First-principles data

Compound; Symmetry; System; Functional; Energy change ΔE on forming the pair from isolated defects [eV]
La6Au3Cd2Cu10Sn9; C2; close pair; PET-OMAD-S (machine-learned potential); -0.177